Computed values

Task: estimate the r2SCAN meta-GGA result for MgKP (103) [P4/nmm] (outermost layer KP, subsurface Mg).
Answer: outward displacement of the outermost P atoms relative to the slab centre -0.14 angstrom and outward displacement of the outermost K atoms relative to the slab centre 0.10 angstrom

Task: estimate the r2SCAN meta-GGA result for HfZrTiNi2Pd2As4 [Pm].
Answer: average net Bader charge per Hf atom 1.72 e, average net Bader charge per Zr atom 1.70 e, average net Bader charge per Ti atom 1.44 e, average net Bader charge per Ni atom -0.19 e, average net Bader charge per Pd atom -0.48 e and average net Bader charge per As atom -0.88 e

Q: What does r2SCAN meta-GGA give for Ta3Mo5 [Immm]?
A: The mean atoms-in-molecules (AIM) basin volume for Ta is 15.4 Å3 and the mean atoms-in-molecules (AIM) basin volume for Mo is 17.0 Å3.

Q: What does r2SCAN meta-GGA give for Mo3V2Nb4 [P-3m1]?
A: The hyperbolic spectral bandwidth Δ(ħω) is 0.00 eV and the avg. Im ε_inter for λ from 800 to 2500 nm is 47.